tetragonal Cu2ThO4 in P42/nnm; r2SCAN+U; energy of the lowest non-altermagnetic order relative to the lowest altermagnetic order: -2.4 meV per magnetic atom
orthorhombic DyFe4Si2 in Pnnm; r2SCAN; energy of the lowest non-altermagnetic order relative to the lowest altermagnetic order: -23.1 meV per magnetic atom